First-principles data

1. ScCd3 [P63/mmc]: r2SCAN+rVV10 volume of the unit cell (Z = 2) 165.9 Å³
2. SrAg2GeSi [Fmm2]: PBEsol unit cell volume (Z = 4) 403.0 Å³
3. SrNbO2N [Ima2]: r2SCANh unit cell volume (20 atoms) 261.4 Å³
4. lead hafnium tin oxide Pb2HfSnO6 [I4/m]: PBE volume of the unit cell (20 atoms) 280.8 Å³
5. coesite (SiO2): PBE+D3(BJ) unit-cell volume 551.4 Å³, number of atoms in the cell 48
6. Sr3Ga3TaSi2O14 [P321]: BLYP unit-cell volume 323.4 Å³, number of atoms in the cell 23
7. PdTa2Te5Se [Cm]: optB88-vdW unit cell volume (Z = 2) 509.0 Å³
8. indium phosphide InP [Cmc21]: r²SCAN unit-cell volume 206.1 Å³, number of formula units Z 4
9. K2CsI2Br [Immm]: r²SCAN cell volume 553.2 Å³, number of atoms in the cell 12
10. potassium tantalum niobium oxide K2TaNbO6 [Imm2]: HSE06 unit cell volume (20 atoms) 256.0 Å³, volume per atom 12.80 Å³
11. HgZn4Se2Te3 [R3m]: MACE-MPA-0+D3(BJ) (machine-learned potential) unit-cell volume (hexagonal axes) 825.9 Å³, number of formula units Z 3
12. Ni-Al compound NiAl4 [I4/mmm]: EAM (force field) cell volume V 143.1 Å³, number of formula units Z 2